Computed values

[r2SCAN-L] alpha-titanium (No. 194), +0.5% biaxial strain in the (11-20) plane: density of states within about 0.2 eV of the Fermi level = 1.063 states/eV per atom, mean Fermi velocity = 2.683 10⁵ m/s, energy relative to the unstrained cell = 0.184 meV/atom, mean in-plane stress, positive in tension = 0.890 GPa
[r2SCAN with HSE06 band edges] Ti on BP(110) (remark: this method failed a lab check: a barrier's change between two contacts on one III–V crystal; this method failed a lab check: a barrier's change between two nitrides or other such compounds on Si or Ge): electron barrier = 0.889 eV, hole barrier = 1.06 eV
[r2SCAN] α-calcium borohydride (No. 70) (remark: has imaginary modes): highest polar longitudinal frequency = 2482 cm-1
[r2SCAN+rVV10 with HSE06 band edges] cubic LaMg2(111) on a hexagonal BaNiO3(10-10) substrate (remark: this method failed a lab check: a barrier's change between two metals on one substrate): electron barrier = 0.61 eV, hole barrier = 2.58 eV
[r2SCAN+rVV10] SiNF (No. 31), at 600 K: cubic forces at classical thermal displacements percent of harmonic = 17, four phonon percent of heat carrying phonons scattering = 23, tunnelling percent of conductivity = 2
[r2SCAN shifted to the HSE06 gap] FrCaH3 (No. 221): onset of direct absorption at 10 per μm = 4.48 eV, direct absorption at 589 nm = 0.00 per μm, efficiency of an ideal solar cell 0.5 μm thick by direct absorption = 0.0 %
[PBEsol] BaFe2Si (No. 194) (remark: doubtful): mean distance to the nearest neighbour = 2.486 Å, lattice constant c = 11.27 Å
[r2SCAN+U] USnCl6 (No. 163): effective density of valence states at 300 K = 2.1e+19 per cm³, distance to the next valence band of its spin = 0.00 eV, distance to the valence top of the other spin = 0.35 eV
[HSE06] W2N (P63/mmc), +1.5% biaxial strain in the (10-10) plane: lowest optical phonon at the zone centre (negative if imaginary) = 56.68 cm⁻¹
[r2SCAN + SOC] NaBa3RuO6 (No. 167): orbital moments (spins along c, O) = 0.003 μB, orbital moments (spins along a, O) = 0.003 μB
[r2SCAN0, of the electrons alone, at long wavelengths] Ruddlesden–Popper Ba3Zr2O7: birefringence = 0.013, refractive index = 1.965
[r2SCAN+rVV10] cubic TiN(100)/cubic Ge(100) stack (remark: this method failed a lab check: work of separation): work of separation = 1.15 J/m²
[r2SCAN] MgZnAsI (No. 156): computed band gap = 1.17 eV
[r2SCAN] MnCu6Ga2 (No. 12): states at the Fermi level per eV per atom of its element (Mn 3d) = 0.34, states at the Fermi level per eV per atom of its element (Cu 3d) = 0.082, states at the Fermi level per eV per atom of its element (Ga 4s) = 0.057, states at the Fermi level per eV per atom of its element (Ga 4p) = 0.40
[HSE06] silver indium telluride (No. 122), indium-on-tellurium antisite: transition level above valence band (+1/0) = 0.50 eV, transition level below conduction band (+1/0) = 0.49 eV, transition level above valence band (0/-1) = 0.83 eV, transition level below conduction band (0/-1) = 0.16 eV
[r2SCAN] KTlCa2F8 (No. 47): energy above hull = 50 meV/atom, cohesive energy = 4.46 eV/atom, density = 4.59 g/cm³, formation energy with spin-orbit coupling = -3.269 eV/atom